Simulation summary

r²SCAN gives Ni4Sb (space group I4/m) a cell volume of 121.0 Å³ and a number of formula units Z of 2.
PBEsol gives ordered TaCoGe0.5Si0.5 (space group Pmc21) a volume of the conventional unit cell (12 atoms) of 159.5 Å³.
PBE+U gives Mn2FeNbO6 (space group R3) a unit cell volume (hexagonal axes) of 347.7 Å³, a number of atoms in the cell of 30 and a volume per atom of 11.59 Å³.
r2SCAN+rVV10 gives CsNb3SnSb4 (space group P6/mmm) a volume of the conventional unit cell of 265.8 Å³, a number of formula units Z of 1 and a volume per atom of 29.53 Å³.
PBE0 predicts that δ-yttrium(II) hydride has a cell volume of 139.8 Å³, a number of formula units Z of 4 and a volume per atom of 11.65 Å³.
WC gives alpha-elemental tantalum a cell volume (2 atoms) of 35.41 Å³.
rigid-ion Morse (force field) predicts that barium titanium oxide (BaTiO3) (space group C2221) (remark: doubtful) has a unit cell volume (60 atoms) of 798.7 Å³.
PBE predicts that zinc monoselenide (ZnSe) has a volume of the unit cell (Z = 4) of 188.3 Å³ and a volume per atom of 23.53 Å³.
PBE+U predicts that Y3PbVO8 (space group Cmcm) has a volume of the unit cell of 756.6 Å³ and a number of formula units Z of 4.
r2SCAN+rVV10 gives Cs4Cu3AuTe14Se2 (space group P1) a unit cell volume (24 atoms) of 824.9 Å³.
PBE gives Nb6Co11B5 (space group C2/m) a volume of the unit cell (44 atoms) of 509.5 Å³ and a volume per atom of 11.58 Å³.
PBEsol predicts that GeSi5 (space group P3m1) has a unit cell volume of 122.7 Å³ and a number of formula units Z of 1.